Zr2TiN (Immm) | r2SCAN | total spin moment: 0.00 μB per formula unit
NaLi2MnP2 (I-42d) | r2SCAN | net moment per formula unit: 4.00 μB
zirconium triselenide (ZrSe3) (P21/m) | r2SCAN+D4 | net magnetic moment: 0.00 μB/formula unit
K2In7Bi (P-4m2) | r2SCAN+rVV10 | magnetic moment: 0.00 μB/formula unit
HfZnAl (Imma) | r2SCAN (remark: the magnetic order is undecided) | magnetic moment: 0.00 μB/formula unit
NbV2O6 (P21212) | r2SCAN+U | total moment μ_tot: 3.00 μB per formula unit
strontium scandate (SrSc2O4) (Cmcm) | r2SCAN | total spin moment per formula unit: 0.00 μB
RuAl2Si (R3m) | r2SCAN | total moment μ_tot: 0.00 μB per formula unit